Simulation summary

AgGe2Y2 (space group P4/mbm) by DFT (r2SCAN) -> calculated bandgap 0.00 eV